r2SCAN meta-GGA run on VFe6Co (#123) finished: energy of formation = -0.11 eV per atom